DFT results

| crystal | symmetry | functional | remark | result | measured |
|---|---|---|---|---|---|
| amorphous 91.9HfO2–8.1Y2O3 (mol%) | - | r²SCAN+rVV10 | a learned potential made the glass | density d 8.89 g/cm³ | - |
| Ni2Al3 | I4/mmm | DFT-r2SCAN | - | ρ_calc 5.293 g/cm³; mean nearest-neighbour (NN) spacing 2.454 angstrom; a 2.952 angstrom; unit cell dimension c 14.28 angstrom; mean distance d_avg of the 12 nearest atoms from the Ni site 2.640 angstrom | Ni2Al3 (hexagonal, P-3m1): density = 4.76 g/cm³ |
| Zn8Se3S5 | I-43m | r²SCAN+rVV10 | - | ρ_calc 4.67 g/cm³; cohesive energy (E_coh) 3.22 eV per atom | - |
| amorphous Zr60Ba40 oxide | - | r²SCAN+rVV10 | a learned potential made the glass | density d 5.32 g/cm³ | - |
| Ti4O5 | I4/m | DFT-r2SCAN | - | ρ_calc 5.00 g/cm³; ΔE vs. competing phases 56 meV per atom; cohesive energy (E_coh) 6.61 eV per atom; total DOS at the Fermi energy 0.39 per eV per atom | - |
| Ta3Be2GaC | F-43m | DFT-r2SCAN | - | ρ_calc 11.58 g/cm³; ΔE vs. competing phases 101 meV per atom; cohesive energy (E_coh) 6.36 eV per atom; total DOS at the Fermi energy 0.31 per eV per atom | - |
| amorphous 9.2Na2O–10.9K2O–12.3BaO–8.1Al2O3–2.4SiO2–57.2P2O5 (mol%) | - | r²SCAN+rVV10 | a learned potential made the glass | density d 2.74 g/cm³ | - |
| NbWAl10 | P312 | DFT-r2SCAN | - | ρ_calc 4.867 g/cm³; mean nearest-neighbour (NN) spacing 2.755 angstrom; a 4.911 angstrom; unit cell dimension c 8.928 angstrom; mean distance d_avg of the 12 nearest atoms from the Nb site 2.813 angstrom | - |
| amorphous 31.5Al2O3–29.8La2O3–38.7MgO (mol%) | - | r²SCAN+rVV10 | a learned potential made the glass | density d 4.58 g/cm³ | - |
| Sr5As2S2 | P21/c | DFT-r2SCAN | - | ρ_calc 4.06 g/cm³; ΔE vs. competing phases 19 meV per atom; cohesive energy (E_coh) 4.12 eV per atom | - |
| CsTlBr4 | P21/c | r²SCAN+rVV10 | - | ρ_calc 4.95 g/cm³; ΔE vs. competing phases 8 meV per atom; cohesive energy (E_coh) 2.63 eV per atom | - |
| amorphous 79.5SiO2–13.9Y2O3–6.6P2O5 (mol%) | - | r²SCAN+rVV10 | a learned potential made the glass | volumetric mass density 2.914 g/cm³; elastic modulus 69.2 GPa; avg. CN of cations 4.51; mean bond length ⟨d⟩ 1.833 angstrom; ΔEf -3.08 eV per atom | - |
| Fe68Nb16Si16 metallic glass | - | DFT-r2SCAN | a learned potential made the glass; some cells are partly ordered | density d 7.40 g/cm³ | - |
| amorphous 70.4Ta2O5–14.8La2O3–14.8TiO2 (mol%) | - | r²SCAN+rVV10 | a learned potential made the glass | volumetric mass density 7.122 g/cm³; elastic modulus 89.622 GPa; avg. CN of cations 5.917; mean bond length ⟨d⟩ 2.073 angstrom; ΔEf -3.175 eV per atom | - |
| YMo2Fe5Co5 | P-1 | DFT-r2SCAN | - | ρ_calc 8.23 g/cm³; ΔE vs. competing phases 181 meV per atom; cohesive energy (E_coh) 4.78 eV per atom; total DOS at the Fermi energy 0.82 per eV per atom | - |
| tetragonal BaWO4 | - | r²SCAN+rVV10 | - | ρ_calc 6.45 g/cm³; ΔE vs. competing phases -67 meV per atom; cohesive energy (E_coh) 6.57 eV per atom | density = 6.4 g/cm³ (tetragonal) |
| MgHfZrAg | P4mm | DFT-r2SCAN | - | ρ_calc 7.956 g/cm³; mean nearest-neighbour (NN) spacing 2.943 angstrom; a 3.193 angstrom; unit cell dimension c 8.228 angstrom; mean distance d_avg of the 8 nearest atoms from the Ag site 2.920 angstrom | - |
| a-Al0.53Si0.47O1.198N0.358 | - | a learned potential | - | volumetric mass density 2.745 g/cm³; atomic density (N) 81.768 atoms/nm³; cation coordination number (average) 4.168 | - |
| HfFe3 | P3m1 | DFT-r2SCAN | - | ρ_calc 10.30 g/cm³; ΔE vs. competing phases 21 meV per atom; cohesive energy (E_coh) 5.26 eV per atom; total DOS at the Fermi energy 0.46 per eV per atom | - |
| Mn9Si7N16 | P-4 | DFT-r2SCAN | - | ρ_calc 4.47 g/cm³; ΔE vs. competing phases 30 meV per atom; cohesive energy (E_coh) 5.28 eV per atom; total DOS at the Fermi energy 0.04 per eV per atom | - |
| MgB12C2 | Pm | DFT-r2SCAN | - | ρ_calc 2.48 g/cm³; ΔE vs. competing phases 21 meV per atom; cohesive energy (E_coh) 6.25 eV per atom | - |
| RbW2O6 | R3m | DFT-r2SCAN | - | ρ_calc 6.65 g/cm³; ΔE vs. competing phases 42 meV per atom; cohesive energy (E_coh) 6.06 eV per atom | - |
| NdPt2B | P6222 | DFT-r2SCAN | - | ρ_calc 13.20 g/cm³; ΔE vs. competing phases -59 meV per atom; total DOS at the Fermi energy 0.25 per eV per atom | - |
| ScIrS3 | P2/c | r²SCAN+rVV10 | - | ρ_calc 6.28 g/cm³; cohesive energy (E_coh) 5.44 eV per atom | - |